Os₂FeZrB₂ (Cmmm, no. 65)
functional: DFT-PBEsol
remark: doubtful: the cell and its end members may not have kept one structure
energy of mixing from ZrFe3B2 and ZrOs3B2 in the P6/mmm structure: -9.403 meV/atom